Calculated properties

VO (P63/mmc) by r²SCAN -> volume of the conventional unit cell (4 atoms) 39.00 Å³
LaAuIn (P-62m) by PBEsol -> conventional cell volume 220.6 Å³, number of atoms in the cell 9
Y6Ru2Bi (Immm) by r²SCAN -> cell volume 964.8 Å³, number of formula units Z 4
Hf2GeAs3 (P-4m2) by r²SCAN -> unit cell volume (Z = 1) 111.5 Å³
Pb2Sn2SSe3 (P4mm) by PET-OMat-S (machine-learned potential) -> unit cell volume 227.1 Å³, number of atoms in the cell 8
ScIrIn (Pnma) by r²SCAN -> unit-cell volume 232.4 Å³, number of atoms in the cell 12
LaHgTc2O8 (P-3m1) by r2SCAN+rVV10 -> conventional cell volume (12 atoms) 252.2 Å³, volume per atom 21.02 Å³
BaPtGaGe2 (I4mm) by MACE-MPA-0 (machine-learned potential) -> volume of the conventional unit cell (10 atoms) 222.4 Å³
HgSnBi2 (I-42d) by PBEsol -> unit-cell volume (Z = 4) 604.2 Å³, volume per atom 37.76 Å³
C8H4I2O2 (C2/c) by rVV10 -> unit cell volume 923.6 Å³, number of formula units Z 4, volume per atom 14.43 Å³
TaSn3S5Te2Se (Pm) by rVV10 -> volume of the unit cell (Z = 1) 320.6 Å³, volume per atom 26.72 Å³
CsCl-type OsSi by MACE-MPA-0 (machine-learned potential) -> unit cell volume 25.69 Å³, number of atoms in the cell 2
Ti3GaN2 (P63/mmc) by r²SCAN -> unit cell volume (12 atoms) 141.0 Å³
AuCu2Ag (P4/mmm) by LDA -> unit-cell volume 54.78 Å³, number of formula units Z 1
Hf3TaSn2B6 (P3m1) by r²SCAN -> volume of the conventional unit cell 154.6 Å³, number of atoms in the cell 12
MoGe (P213) by PET-OMat-S (machine-learned potential) -> unit cell volume (Z = 4) 124.8 Å³
MoWAl (I4mm) by optB88-vdW -> cell volume V (Z = 2) 94.33 Å³
MgTe3 (Im-3m) by r²SCAN -> unit cell volume (8 atoms) 238.3 Å³, volume per atom 29.79 Å³
Co3C (Pnma) by r²SCAN -> unit cell volume (16 atoms) 144.3 Å³
MgRuSn2 (P42/mnm) by r²SCAN -> conventional cell volume 340.3 Å³, number of formula units Z 4
RhGe (Pnma) by PBEsol -> cell volume V (Z = 4) 118.6 Å³
Pd (I4/mmm) by PBEsol -> cell volume 29.30 Å³, number of atoms in the cell 2
hexagonal ZrP by LDA -> unit cell volume (Z = 4) 142.0 Å³
Ba2Ca3Ag2 (C2/m) by PET-MAD-S 1.6 (machine-learned potential) (remark: doubtful: it relaxed to a cell whose proportions differ from the given one's by over 8%) -> unit cell volume (Z = 2) 529.3 Å³